Simulation summary

Q: What does r²SCAN give for Al3MgC3 [P63/mmc]?
A: The magnetic moment is 0.6 μB/formula unit.

Q: What does r2SCAN+U give for cobalt(II) antimonate [P42/mnm]?
A: The total magnetic moment is 0.00 μB per formula unit.

Q: What does r2SCAN+rVV10 give for AlKS2 [I4/mcm]?
A: The total magnetic moment is 0.00 μB/formula unit.

Q: What does HSE give for Fe4Pt4Ni [I4/mmm]?
A: The magnetic moment is 15.84 μB per formula unit.

Q: What does GGA-PBEsol give for Nb18Li17CsO36 [P-3]?
A: The net moment is 0.00 μB/formula unit.

Task: estimate the r²SCAN result for BaNi3As3 [Pm-3n].
Answer: total magnetic moment 0.00 μB/formula unit

Task: estimate the GGA-PBE result for Pb3SnO2F4 [P21/m].
Answer: magnetic moment 0.00 μB per formula unit

Task: estimate the GGA-PBEsol result for Hf4CN3 [R-3m].
Answer: magnetic moment 0.00 μB/formula unit

Task: estimate the r²SCAN result for Fe3Co2O6 [C2/m].
Answer: total spin moment per formula unit 0.00 μB

Q: What does r2SCAN+rVV10 give for Bi2SbAsO8 [P-1]?
A: The magnetic moment is 0.00 μB per formula unit.

Task: estimate the r2SCAN+U result for Rh2NiK2O6 [C2/m].
Answer: total magnetic moment 0.00 μB per formula unit

Q: What does r²SCAN give for lithium fluorosilicate [P321]?
A: The magnetic moment per formula unit is 0.00 μB.